Computed values

Within DFT (r2SCAN), rhombohedral ordered Ba₀.₅Sr₀.₅O (space group R3̄m) is found to have an electron effective mass m* of 0.53 m_0. Ba2SnTiO6 (space group P4/mmm) (at 6 GPa) was studied in MS2, where its electron effective mass m* equals 0.69 m_0. Within DFT (PBEsol), wurtzite ZnO (space group P63mc) (at 5 GPa) is found to have an electron effective mass m* of 0.14 m_0. Measurements on ZnO (P63mc) at ambient pressure find an electron mass of 0.28 m_e (density-of-states). rhombohedral LuAl₃O₆ (space group R3) was studied in DFT (PBE), where its electron effective mass m* equals 0.40 m_0.